Computed values

According to r²SCAN+U+V (U and V by linear response), monoclinic MnNa2S4Ti (space group #10) (element: Mn) has an Eg (r2SCAN+U+V) of 1.17 eV.